Task: estimate the DFT-r2SCAN result for the titanium niobium nitride Ti3NbN4 (Pm-3m).
Answer: vibrational free energy at 50 K 67 meV per atom, vibrational free energy at 100 K 66 meV per atom, vibrational free energy at 200 K 59 meV per atom, vibrational free energy at 298 K 44 meV per atom, vibrational free energy at 600 K -37 meV per atom and vibrational free energy at 1000 K -201 meV per atom

Task: estimate the r2SCAN+U result for the strontium chromium tantalum oxide Sr4CrTaO8 (Cmmm).
Answer: vibrational free energy at 50 K 56 meV per atom, vibrational free energy at 100 K 54 meV per atom, vibrational free energy at 200 K 42 meV per atom, vibrational free energy at 298 K 22 meV per atom, vibrational free energy at 600 K -77 meV per atom and vibrational free energy at 1000 K -266 meV per atom

Task: estimate the DFT-r2SCAN result for B2 CoHf.
Answer: vibrational free energy at 50 K 28 meV per atom, vibrational free energy at 100 K 24 meV per atom, vibrational free energy at 200 K 4 meV per atom, vibrational free energy at 298 K -27 meV per atom, vibrational free energy at 600 K -165 meV per atom and vibrational free energy at 1000 K -408 meV per atom

Q: What does DFT-r2SCAN give for O13P3Sr5 (P63/m)?
A: The vibrational free energy at 50 K is 76 meV per atom, the vibrational free energy at 100 K is 74 meV per atom, the vibrational free energy at 200 K is 63 meV per atom, the vibrational free energy at 298 K is 44 meV per atom, the vibrational free energy at 600 K is -47 meV per atom and the vibrational free energy at 1000 K is -221 meV per atom.

Q: What does DFT-r2SCAN give for ClF6K (R-3)?
A: The vibrational free energy at 50 K is 45 meV per atom, the vibrational free energy at 100 K is 42 meV per atom, the vibrational free energy at 200 K is 25 meV per atom, the vibrational free energy at 298 K is -2 meV per atom, the vibrational free energy at 600 K is -122 meV per atom and the vibrational free energy at 1000 K is -340 meV per atom.

Task: estimate the DFT-r2SCAN result for Cs3Rh2F9 (P63/mmc).
Answer: vibrational free energy at 50 K 42 meV per atom, vibrational free energy at 100 K 37 meV per atom, vibrational free energy at 200 K 18 meV per atom, vibrational free energy at 298 K -12 meV per atom, vibrational free energy at 600 K -141 meV per atom and vibrational free energy at 1000 K -371 meV per atom

Task: estimate the r2SCAN+rVV10 result for CuSeSrTe2Y (Cmcm).
Answer: vibrational free energy at 50 K 20 meV per atom, vibrational free energy at 100 K 14 meV per atom, vibrational free energy at 200 K -13 meV per atom, vibrational free energy at 298 K -51 meV per atom, vibrational free energy at 600 K -212 meV per atom and vibrational free energy at 1000 K -487 meV per atom

Q: What does DFT-r2SCAN give for Ag2GeMgS4 (Pmn21)?
A: The vibrational free energy at 50 K is 36 meV per atom, the vibrational free energy at 100 K is 31 meV per atom, the vibrational free energy at 200 K is 10 meV per atom, the vibrational free energy at 298 K is -20 meV per atom, the vibrational free energy at 600 K is -154 meV per atom and the vibrational free energy at 1000 K is -392 meV per atom.

Q: What does DFT-r2SCAN give for the lithium dysprosium oxide LiDyO2 (Pnma)?
A: The vibrational free energy at 50 K is 63 meV per atom, the vibrational free energy at 100 K is 61 meV per atom, the vibrational free energy at 200 K is 52 meV per atom, the vibrational free energy at 298 K is 35 meV per atom, the vibrational free energy at 600 K is -53 meV per atom and the vibrational free energy at 1000 K is -225 meV per atom.

Q: What does DFT-r2SCAN give for AsGa3O7 (R3m)?
A: The vibrational free energy at 50 K is 75 meV per atom, the vibrational free energy at 100 K is 74 meV per atom, the vibrational free energy at 200 K is 65 meV per atom, the vibrational free energy at 298 K is 50 meV per atom, the vibrational free energy at 600 K is -32 meV per atom and the vibrational free energy at 1000 K is -195 meV per atom.

Task: estimate the DFT-r2SCAN result for CO7SiY2 (P-1).
Answer: vibrational free energy at 50 K 93 meV per atom, vibrational free energy at 100 K 92 meV per atom, vibrational free energy at 200 K 85 meV per atom, vibrational free energy at 298 K 72 meV per atom, vibrational free energy at 600 K 0.0 meV per atom and vibrational free energy at 1000 K -146 meV per atom

Task: estimate the DFT-r2SCAN result for intermetallic CaFe4Al8 (I4/mmm).
Answer: vibrational free energy at 50 K 46 meV per atom, vibrational free energy at 100 K 45 meV per atom, vibrational free energy at 200 K 34 meV per atom, vibrational free energy at 298 K 15 meV per atom, vibrational free energy at 600 K -86 meV per atom and vibrational free energy at 1000 K -279 meV per atom

Q: What does DFT-r2SCAN give for GeO5Sn3 (P21)?
A: The vibrational free energy at 50 K is 54 meV per atom, the vibrational free energy at 100 K is 51 meV per atom, the vibrational free energy at 200 K is 36 meV per atom, the vibrational free energy at 298 K is 12 meV per atom, the vibrational free energy at 600 K is -99 meV per atom and the vibrational free energy at 1000 K is -302 meV per atom.

Task: estimate the DFT-r2SCAN result for wurtzite AlP.
Answer: vibrational free energy at 50 K 57 meV per atom, vibrational free energy at 100 K 56 meV per atom, vibrational free energy at 200 K 47 meV per atom, vibrational free energy at 298 K 30 meV per atom, vibrational free energy at 600 K -61 meV per atom and vibrational free energy at 1000 K -238 meV per atom